According to HSE06+D3, BrCl<sub>4</sub>Hf<sub>2</sub>I<sub>3</sub> (P1) has a cell volume V of 358.0 Å³ and a number of formula units Z of 1.
At the PBE0 level, Ca2MgO3 (P-3m1) shows a cell volume V of 73.50 Å³, a number of formula units Z of 1 and a volume per atom of 12.25 Å³.
According to HSE, CsRbAs2H2 (Cm) has a cell volume V (12 atoms) of 346.7 Å³.
According to LDA, CdHgS2 (P-4m2) has a cell volume V of 96.85 Å³ and a number of formula units Z of 1.
According to AM05, CsAlTe<sub>2</sub> (cesium aluminum telluride) (C2/c) has a cell volume V of 675.5 Å³ and a number of atoms in the cell of 16.
According to r²SCAN, Ca<sub>2</sub>Pd<sub>4</sub>As<sub>3</sub> (calcium palladium arsenide) (I-4m2) has a cell volume V of 355.1 Å³, a number of formula units Z of 2 and a volume per atom of 19.73 Å³.
At the r²SCAN+rVV10 level, Au2Cu3NiSn2 (Amm2) shows a cell volume V of 246.7 Å³ and a number of atoms in the cell of 16.
At the PET-OMAD-S (machine-learned potential) level, AuIn2 (Fm-3m) shows a cell volume V of 279.6 Å³, a number of formula units Z of 4 and a volume per atom of 23.30 Å³.